Calculated properties

With r2SCAN, we obtain for CdHfO3 (space group Pnma, #62) a mass density of 9.05 g/cc, an energy above the lowest-energy combination of other phases of 18 meV atom⁻¹ and a cohesive energy of the solid of 5.96 eV per atom.